Simulation summary

r²SCAN gives W2B (space group I4/mcm) a tungsten 5d occupation number per atom of 4.9, a DOS-weighted average of E − EF over occupied W 5d states of -3.61 eV, a boron 2p occupation number per atom of 2.6 and a DOS-weighted average of E − EF over occupied B 2p states of -4.92 eV.